Simulation summary

| Crystal | Space group | Method | Result |
|---|---|---|---|
| bismuth rhodium oxide (Bi2Rh2O7) | No. 227 | SCAN | volume of the unit cell (88 atoms) 1082 Å³; volume per atom 12.30 Å³ |
| gallium aluminum nitride (Ga3AlN4) | No. 38 | GGA-PBEsol | unit-cell volume (16 atoms) 178.4 Å³ |